DFT results

When P42/mnm MgF2(101)/P42/mnm MgH2(101), fit 3 is calculated with r²SCAN+rVV10 with HSE06 band edges, the hole barrier from MgF2 into MgH2 is -3.71 eV and the electron barrier from MgH2 into MgF2 is 1.04 eV.
We ran r²SCAN on CaMg5Rh6 [Immm] and found that its orbital-resolved DOS at EF for Ca 3d (eV⁻¹ per Ca atom) is 0.19 and its orbital-resolved DOS at EF for Rh 4d (eV⁻¹ per Rh atom) is 0.62.
When C2N2Te2Se [#62] (at 1 gigapascals) is calculated with PBE0-1/3, the calculated Eg^dir is 3.162 eV.
We ran MACE-MPA-0 (machine-learned potential) on Ag2GeTeO6 [#146] and found that its lowest ω_opt(Γ) (< 0 if imaginary) is 71.99 1/cm.
We ran r²SCAN+rVV10 on P-31m Ta2N(0001)/I4/mmm Sr2ZnN2(001) and found that its shortest nearest-neighbor distance across the interface is 1.95 angstrom and its potential step due to the interface dipole is 3.92 eV.
When BaCuTe2O7 [Ama2] is calculated with r²SCAN, the specific heat capacity at 300 K is 0.380 J/g·K.
We ran r²SCAN + SOC on free carriers (electrons) in Zn2Ge3O8 [#12] and found that its Seebeck coefficient α for a doping density of 1e+18/cm³ at 600 K is -425 μV/K, its Seebeck coefficient α for a doping density of 1e+19/cm³ at 600 K is -233 μV/K and its Seebeck coefficient α for a doping density of 1e+20/cm³ at 600 K is -81 μV/K.
When YAgSSe [#35] (under uniaxial strain of +2.25% in the [010] direction, other dimensions fixed) is calculated with vdW-DF-cx, the calculated band gap is 0.92 eV.
We ran r²SCAN+rVV10 on Sn6SbTe3S2 [#12] and found that its mean energy of the filled sulfur 3p states measured from the Fermi level is -3.51 eV.
When SrRuSi3 [I4mm] is calculated with r²SCAN, the modulus of rigidity (G) is 39.1 GPa, the Young modulus is 104 GPa, the ν is 0.33, the density ρ is 4.99 g/cm^3, the inverse volume compressibility is 103 GPa and the elastic anisotropy index Aᵁ is 1.1.
When HfRuSn [#62] is calculated with r²SCAN, the Im ε_inter at ħω = 0.5 eV is 29, the Im ε_inter at ħω = 0.75 eV is 26, the Im ε_inter at ħω = 1 eV is 28, the Im ε_inter at ħω = 1.25 eV is 31, the Im ε_inter at ħω = 1.5 eV is 26 and the Im ε_inter at ħω = 2 eV is 22.
We ran r²SCAN shifted to the HSE06 gap on BaCrO4 [I41/a] and found that its static refractive index n(0) is 2.03, its high-frequency relative permittivity is 4.14, its index of refraction at 589 nm is 2.11, its birefringence in the long-wavelength limit is 0.033, its 589 nm birefringence is 0.037 and its Vd is 19. When BaCrO4 (hashemite, Pnma) is measured, the refractive index is 1.96 (at 589 nm, orthorhombic).